Calculated properties

1. AgInCr4Se8 in F-43m, T = 600 K: r2SCAN meta-GGA 100 × F_cubic/F_harmonic at classical thermal displacements 25, 4ph percentage of the scattering rate of heat-carrying modes 13, percent of lattice heat conduction due to interband phonon tunneling 8
2. Pd6Ag2B in Fm-3m: r2SCAN meta-GGA bulk modulus 157 GPa
3. Fd-3m Ge(110) on I-42d AgInS2(110): r2SCAN+rVV10 (remark: not checked against measurements) valence band offset ΔE_v (positive if lower in AgInS2) 1.15 eV, conduction band offset ΔE_c (positive if lower in AgInS2) 0.72 eV
4. HfPdAl in P-62m: r2SCAN meta-GGA density of states at the Fermi level with spin-orbit coupling 0.26 per eV per atom
5. ZnSnS3 in R-3: DFT-LDA average electron effective mass 0.13 m_0
6. GaSbS3 in Pnma: r2SCAN+rVV10 formation energy from the elements -0.53 eV/atom
7. YCsO2 in P63/mmc: r2SCAN meta-GGA lowest zone-centre optic mode frequency (negative when imaginary) -76.03 cm⁻¹, mean high-frequency relative permittivity 3.599, static refractive index n(0) averaged over directions 1.897
8. TlCuUS4 in P21/m: r2SCAN meta-GGA magnetic moment per atom 0.20 μB per atom
9. CaBiO(PO4) in P-1: r2SCAN meta-GGA band center of the strongest IR absorption 1031 cm⁻¹, integrated intensity of the strongest infrared absorption band 1155 km/mol, sum of IR intensities 6568 km/mol, wavenumber of the highest-lying longitudinal polar phonon 1116 cm⁻¹
10. Ru2TaGe in I4/mmm: r2SCAN meta-GGA volumetric mass density 12.86 g/cc, ΔE vs. competing phases 78 meV/atom, E_coh 6.44 eV/atom, total DOS at the Fermi energy 0.43 per eV per atom
11. Zr2Pt2Au in P4/mbm: r2SCAN meta-GGA Bader partial charge averaged over Zr sites 1.85 e, Bader partial charge averaged over Pt sites -1.49 e, Bader partial charge averaged over Au sites -0.74 e
12. Ta2NbRu3Ni3Cu3 in P-1: SevenNet-0 (machine-learned potential) (remark: doubtful: it relaxed to a cell whose proportions differ from the given one's by over 8%) mean atomic volume 13.8 Å³/atom